Within r2SCAN, SrCuCrS3 [Cmcm] (at 600 K) is found to have a median speed (heat carriers along the best direction) of 2.4 km/s and a median lifetime (heat carriers along the best direction) of 2.3 ps.

Within LDA, the tetragonal CoIn₂ (101) surface [I4/mcm] (4.2 Å thin film) (remark: doubtful: it includes the strain energy of another functional's geometry) is found to have a surface energy of 1.08 J/m2.

Within PET-MAD-S 1.6 (machine-learned potential), trigonal ordered Hf₀.₅Ti₁.₅Sn [P-3m1] (43% unlike-species pairs, P-3m1 ordering) is found to have a shear modulus (Hill average) of 52.19 GPa, a Young's modulus (Hill average) of 136.5 GPa, a highest zone-centre vibration of the computed cell of 257.5 cm⁻¹, an energy relative to the P-6m2 order of -6.025 meV/atom, a Poisson's ratio (Hill average) of 0.307 and a longitudinal speed of sound in a polycrystal of 4.801 km/s.

monoclinic KBiGeS₄ [P2₁/c] (temp. 300 K) was studied in r2SCAN+rVV10, where its median free path (heat carriers) equals 12 nm, its median speed (heat carriers) equals 1.7 km/s and its median lifetime (heat carriers) equals 5.0 ps.

Electrons in BaLaCuTeSe2 [Cmcm] was studied in r2SCAN + spin-orbit coupling, where its highest power factor over relaxation time (300 K) equals 4.0 ×10¹⁰ W/(m K² s), its highest power factor over relaxation time (600 K) equals 11 ×10¹⁰ W/(m K² s) and its highest power factor over relaxation time (900 K) equals 18 ×10¹⁰ W/(m K² s).

triclinic Y₂Zr₂O₇ [P-1] was studied in HSE06, where its theoretical least direct gap equals 5.21 eV and its theoretical band gap with spin-orbit coupling equals 4.97 eV.

rhombohedral Ba₇Ir₁₂B₁₂ [R-3m] was studied in r2SCAN, where its formation energy equals -0.60 eV/atom.

triclinic MgFeSn₂O₆ [P1] was studied in r2SCAN+U, where its electron density of states mass equals 0.30 m_e, its effective density of conduction states at 300 K equals 4.2e+18 per cm³, its distance to the next conduction band of its spin equals 1.81 eV, its hole density of states mass equals 29 m_e, its effective density of valence states at 300 K equals 4e+21 per cm³ and its distance to the next valence band of its spin equals 1.22 eV.

Within r2SCAN, melt-quenched amorphous Si₀.₄Al₀.₃Sc₀.₁₇La₀.₁₃O₁.₇ (remark: a learned potential made the glass) is found to have a theoretical gap with tail states of 4.412 eV.

trigonal SrGaSn₅ [P3m1] was studied in r2SCAN, where its density equals 5.50 g/cm³, its energy above competing phases equals 12 meV/atom, its cohesive energy equals 3.26 eV/atom and its states at Fermi level equals 0.07 per eV per atom.

VMnRuZn [F-43m] was studied in PBEsol (remark: doubtful), where its elastic constant C12 equals 175.4 GPa, its elastic constant C44 equals 114.2 GPa, its largest spin moment on one atom equals 2.264 μB, its Poisson's ratio (Hill average) equals 0.332, its longitudinal speed of sound in a polycrystal equals 5.852 km/s and its transverse speed of sound in a polycrystal equals 2.932 km/s.

Within r2SCAN, orthorhombic Y₂Mg₃Cu₉ [C222] is found to have an interband ε2 (0.5 eV) of 85, an interband ε2 (0.75 eV) of 51, an interband ε2 (1 eV) of 47, an interband ε2 (1.25 eV) of 34, an interband ε2 (1.5 eV) of 24 and an interband ε2 (2 eV) of 11.

tetragonal ordered GaSb₀.₅P₀.₅ [I-42d] (temperature: 600, bands: hse06, carriers: electrons, doping: 19) was studied in phonons at Γ and the response to a field (r2SCAN+rVV10), where its static permittivity, as AMSET was given it equals 13.8 and its polar phonon's effective energy equals 39 meV.

The La_Hg defect in tetragonal MgHgCd₂S₄ [I-42m] was studied in r2SCAN+rVV10 with HSE06 band edges, where its transition level above valence band (+1/0) equals 2.19 eV and its transition level below conduction band (+1/0) equals 0.03 eV.

monoclinic Tl₂BaMoBr₈ [P2/m] was studied in r2SCAN+U+rVV10, where its sizes of spin moments (with spin-orbit coupling, Mo) equals 2.15 μB and its net spin moment (with spin-orbit coupling) equals 2.01 μB per formula unit.

The 119Sn Mössbauer spectrum of SrSn2F6 [C2/c] was studied in r2SCAN, where its isomer shift against CaSnO3 or SnO2 (Sn) equals 3.24 mm/s, its quadrupole splitting (Sn) equals 2.06 mm/s, its field gradient Vzz (Sn) equals -24.8 ×10²¹ V/m² and its field gradient's asymmetry (Sn) equals 0.11.